First-principles data

formula	symmetry	system	functional	r²SCAN adsorption energy of H2O [eV]	r²SCAN adsorption energy of NH3 [eV]	E_ads(H2O) − E_ads(NH3) (r2SCAN) [eV]
(213) Co5Ir2Pd8 surface	I4/m	slab: large	r²SCAN	-0.50	-1.12	0.62